Simulation summary

- NbSn2Se4Te2 in No. 156: PBEsol+DMFT Sommerfeld constant 7.704 mJ/(mol K²)
- Y6RuBi2 in No. 189: r2SCAN+rVV10 E_above_hull 7 meV/atom, crystal binding energy relative to isolated atoms 4.86 eV atom⁻¹, electronic DOS g(EF) 0.60 per eV per atom, bare electronic specific heat coefficient γ 12.69 mJ/(mol K²), density 6.94 g/cc, ΔEf with SOC -0.638 eV atom⁻¹
- SrAu3Al4 in No. 123: DFT-r2SCAN E_above_hull 0.0 meV/atom, crystal binding energy relative to isolated atoms 3.92 eV atom⁻¹, electronic DOS g(EF) 0.37 per eV per atom, bare electronic specific heat coefficient γ 6.96 mJ/(mol K²), density 8.10 g/cc, ΔEf with SOC -0.657 eV atom⁻¹
- Zr2RuB6 in No. 55: DFT-r2SCAN E_above_hull 12 meV/atom, crystal binding energy relative to isolated atoms 6.89 eV atom⁻¹, electronic DOS g(EF) 0.21 per eV per atom, bare electronic specific heat coefficient γ 4.50 mJ/(mol K²), density 6.60 g/cc